Simulation summary

Ag3GaSiO5 [P-1] by DFT (r2SCAN) -> unit cell volume 820.2 Å³, number of formula units Z 6
foordite Nb2SnO6 by DFT (PBEsol) -> conventional cell volume (Z = 4) 462.9 Å³